Formula; Space group; Theory; Remark; Result
Ag4AsSe4Cl; P4/n; r²SCAN; -; magnetic moment 0.00 μB/formula unit
ScMn3ZnO8; P63mc; r²SCAN; another spin order may be lower; magnetic moment 10.00 μB per formula unit
Co4Pt; Immm; r²SCAN; another spin order may be lower; magnetic moment per formula unit 8.05 μB
Ag2Cr3NbS8; C2; r²SCAN; -; magnetic moment 9.00 μB/formula unit
VSnNbS6; Cm; r2SCAN+D3(BJ); another spin order may be lower; total magnetic moment 1.95 μB per formula unit
ReF4; I4/mmm; r²SCAN; -; net magnetic moment 0.00 μB/formula unit
Sc2Ga5IrO12; P-1; r²SCAN; -; magnetic moment per formula unit 0.00 μB
KEuCu2Te4; P4mm; r2SCAN+rVV10; -; total spin moment 6.83 μB/formula unit
MoSbF6; R-3; rev-vdW-DF2+U; another spin order may be lower; total spin moment 3.00 μB per formula unit
Cr9S14; P6/m; r²SCAN; the magnetic order is undecided; total magnetic moment per formula unit 8.00 μB
MnCoB2; Pmn21; WC; other calculations of this phase find no net moment; net magnetic moment 1.97 μB per formula unit
Fe2IrAl3; P4/mmm; PBEsol; other calculations of this phase find no net moment; magnetic moment 1.09 μB per formula unit
Ba2Mn3As2O2; I-4m2; vdW-DF; another spin order may be lower; net magnetic moment 4.51 μB per formula unit
CaVO3; P-1; r2SCAN+U; -; total spin moment 0.00 μB/formula unit
SiPN3; P21; HSE06; -; total magnetic moment 0.00 μB per formula unit
CdIn3AsTe4; P1; r2SCAN+rVV10; -; net magnetic moment 0.00 μB per formula unit
LiFeS2O8; C2/m; PBEsol; another spin order may be lower; total magnetic moment per formula unit 5.00 μB
Zn3BN3; R3m; r²SCAN; -; total spin moment per formula unit 0.00 μB
Zr3Sb; I-4; r²SCAN; -; total magnetic moment 0.00 μB per formula unit
Mn4SeTe3; P4mm; PBE+D3(BJ); not the ground state; magnetic moment per formula unit 6.01 μB
FePt2Ni9; P4/mmm; PBE; -; net magnetic moment 9.51 μB per formula unit
antiperovskite La3InN; Pm-3m; r²SCAN; -; net magnetisation 0.00 μB per formula unit
Na2CaMnP2O8; P-3m1; r²SCAN; another spin order may be lower; total magnetic moment per formula unit 5.00 Bohr magnetons
FeCo2Ge; P4/mmm; PBEsol+SOC; -; net magnetic moment 5.22 μB per formula unit